{"compound": "Cu2GaAlSeS3", "space_group": "P1", "method": "PBEsol", "remark": "doubtful", "static dielectric constant ε_0": 10.4}
{"compound": "rhombohedral Al2In2GaN5", "space_group": "R-3m, #166", "method": "r2SCAN", "static dielectric constant ε_0": 36.9}
{"compound": "hexagonal Hg3AsS4Cl", "space_group": "P63mc, #186", "method": "r2SCAN", "static dielectric constant ε_0": 16.7}
{"compound": "Na2Te4O9", "space_group": "P-1", "method": "r2SCAN", "static dielectric constant ε_0": 17.7}
{"compound": "orthorhombic CaCu2SiS2Se2", "space_group": "Fmm2, #42", "method": "PBEsol", "remark": "doubtful: it relaxed to a cell whose proportions differ from the given one's by over 8%", "static dielectric constant ε_0": 12.4}
{"compound": "monoclinic Ag2SiS3", "space_group": "C2/c, #15", "method": "r2SCAN", "static dielectric constant ε_0": 13.4}
{"compound": "BaCaMgBi2", "space_group": "Cmc21", "method": "r2SCAN and r2SCAN+rVV10", "static dielectric constant ε_0": 18.2}
{"compound": "tetragonal Li2CsI3", "space_group": "P-4m2, #115", "system": "4 GPa", "method": "PBEsol", "static dielectric constant ε_0": 5.3}
{"compound": "AgC2S2O6F6", "space_group": "P-1", "method": "r2SCAN+rVV10 and HSE06", "static dielectric constant ε_0": 4.1}
{"compound": "YZr4O9", "space_group": "P1", "method": "r2SCAN and PBEsol+U", "static dielectric constant ε_0": 26.0}
{"compound": "monoclinic La4N2Se3", "space_group": "C2/c, #15", "method": "r2SCAN and r2SCAN+rVV10", "static dielectric constant ε_0": 19.0}
{"compound": "orthorhombic CdMg3Te4", "space_group": "Pmm2, #25", "method": "PBEsol", "static dielectric constant ε_0": 8.7}